Simulation summary

- layered MoLiO2 (R-3m, no. 166), under 2 GPa: DFT (r2SCAN) DOS near EF (about ±0.2 eV) 0.235 states/eV per atom, Fermi-surface average of vF 6.782 10⁵ m/s
- W6SnPb (Pm-3): hybrid DFT (HSE06) DOS near EF (about ±0.2 eV) 0.405 states/eV per atom
- cerium oxytelluride (P-3m1, no. 164): SOGGA DOS near EF (about ±0.2 eV) 2.264 states/eV per atom, DOS spin polarization near EF 86.37 %, largest single-site spin moment (m_max) 0.838 μB
- CuPd (C2/m, no. 12), cell parameters taken from PdAu: r2SCAN+D3(BJ) DOS near EF (about ±0.2 eV) 0.564 states/eV per atom, Fermi-surface average of vF 4.293 10⁵ m/s
- ordered In0.6Ga0.4Te(001) surface (I4/mmm, no. 139), 15.0-Å-thick slab: DFT-LDA DOS near EF (about ±0.2 eV) 0.482 states/eV per atom
- Sn2Si2CGe3 (Amm2, no. 38): DFT (PBEsol) DOS near EF (about ±0.2 eV) 0.171 states/eV per atom, isotropic shear modulus μ (Hill approximation) 35.83 GPa, VRH Young's modulus 92.55 GPa, Poisson's ratio (Voigt–Reuss–Hill average) 0.291, Vickers hardness HV from an empirical formula 5.411 GPa, polycrystalline longitudinal sound velocity 4.884 km s⁻¹
- CoTiGe (P63/mmc, no. 194): WC DOS near EF (about ±0.2 eV) 0.822 states/eV per atom
- Co2CaGeP (I4mm, no. 107), cell parameters taken from SrCo2GeP: DFT (r2SCAN) DOS near EF (about ±0.2 eV) 0.435 states/eV per atom, intraband plasma frequency ωp (isotropic average) 3.490 eV, intraband plasma frequency ωp (E ∥ ab) 3.624 eV, free-carrier plasma energy in the c direction 3.206 eV, ρ0λ averaged over transport directions 18.33 10⁻¹⁶ Ω m², resistivity–mean free path product in the basal plane 17.30 10⁻¹⁶ Ω m²